{"formula": "CrMnO₆Sc₂", "sg": "P2₁/c", "xc": "r2SCAN+U", "rms atomic displacement of manganese per Cartesian direction at 298 K [Å]": 0.064, "rms atomic displacement of scandium per Cartesian direction at 298 K [Å]": 0.066, "rms atomic displacement of chromium per Cartesian direction at 298 K [Å]": 0.055, "rms atomic displacement of oxygen per Cartesian direction at 298 K [Å]": 0.073}
{"formula": "F₆MnNaRb₂", "sg": "I4/mmm", "xc": "r2SCAN+U", "rms atomic displacement of rubidium per Cartesian direction at 298 K [Å]": 0.119, "rms atomic displacement of sodium per Cartesian direction at 298 K [Å]": 0.104, "rms atomic displacement of manganese per Cartesian direction at 298 K [Å]": 0.085, "rms atomic displacement of fluorine per Cartesian direction at 298 K [Å]": 0.126}
{"formula": "BaMgSe₂", "sg": "Pnma", "xc": "r2SCAN+rVV10", "rms atomic displacement of barium per Cartesian direction at 298 K [Å]": 0.104, "rms atomic displacement of magnesium per Cartesian direction at 298 K [Å]": 0.122, "rms atomic displacement of selenium per Cartesian direction at 298 K [Å]": 0.102}
{"formula": "La2Cl5", "sg": "P21/m", "xc": "r2SCAN+rVV10", "rms atomic displacement of lanthanum per Cartesian direction at 298 K [Å]": 0.101, "rms atomic displacement of chlorine per Cartesian direction at 298 K [Å]": 0.119}
{"formula": "AlCaHSi", "sg": "P3m1", "xc": "r²SCAN", "rms atomic displacement of calcium per Cartesian direction at 298 K [Å]": 0.106, "rms atomic displacement of aluminum per Cartesian direction at 298 K [Å]": 0.089, "rms atomic displacement of silicon per Cartesian direction at 298 K [Å]": 0.094, "rms atomic displacement of hydrogen per Cartesian direction at 298 K [Å]": 0.156}
{"formula": "Ag₂Ba₂F₂SeTe", "sg": "P4mm", "xc": "r²SCAN", "rms atomic displacement of silver per Cartesian direction at 298 K [Å]": 0.166, "rms atomic displacement of barium per Cartesian direction at 298 K [Å]": 0.105, "rms atomic displacement of tellurium per Cartesian direction at 298 K [Å]": 0.113, "rms atomic displacement of selenium per Cartesian direction at 298 K [Å]": 0.116, "rms atomic displacement of fluorine per Cartesian direction at 298 K [Å]": 0.118}
{"formula": "clinoenstatite (MgSiO3)", "sg": "P21/c", "xc": "r²SCAN", "rms atomic displacement of magnesium per Cartesian direction at 298 K [Å]": 0.074, "rms atomic displacement of silicon per Cartesian direction at 298 K [Å]": 0.059, "rms atomic displacement of oxygen per Cartesian direction at 298 K [Å]": 0.074}
{"formula": "InO₅PV", "sg": "P1̄", "xc": "r2SCAN+U", "rms atomic displacement of indium per Cartesian direction at 298 K [Å]": 0.078, "rms atomic displacement of vanadium per Cartesian direction at 298 K [Å]": 0.062, "rms atomic displacement of phosphorus per Cartesian direction at 298 K [Å]": 0.061, "rms atomic displacement of oxygen per Cartesian direction at 298 K [Å]": 0.079}
{"formula": "LiNaS", "sg": "P4/nmm", "xc": "r²SCAN", "rms atomic displacement of sodium per Cartesian direction at 298 K [Å]": 0.136, "rms atomic displacement of lithium per Cartesian direction at 298 K [Å]": 0.118, "rms atomic displacement of sulfur per Cartesian direction at 298 K [Å]": 0.098}
{"formula": "LiNbO3-type O₃PbZn", "sg": "R3c", "xc": "r²SCAN", "rms atomic displacement of lead per Cartesian direction at 298 K [Å]": 0.066, "rms atomic displacement of zinc per Cartesian direction at 298 K [Å]": 0.085, "rms atomic displacement of oxygen per Cartesian direction at 298 K [Å]": 0.083}
{"formula": "thermessaite (AlF₃K₂O₄S)", "xc": "r²SCAN", "rms atomic displacement of potassium per Cartesian direction at 298 K [Å]": 0.142, "rms atomic displacement of aluminum per Cartesian direction at 298 K [Å]": 0.091, "rms atomic displacement of sulfur per Cartesian direction at 298 K [Å]": 0.099, "rms atomic displacement of oxygen per Cartesian direction at 298 K [Å]": 0.127, "rms atomic displacement of fluorine per Cartesian direction at 298 K [Å]": 0.117}
{"formula": "Al₁₁NO₁₅", "sg": "P1", "xc": "r²SCAN", "rms atomic displacement of aluminum per Cartesian direction at 298 K [Å]": 0.056, "rms atomic displacement of oxygen per Cartesian direction at 298 K [Å]": 0.061, "rms atomic displacement of nitrogen per Cartesian direction at 298 K [Å]": 0.057}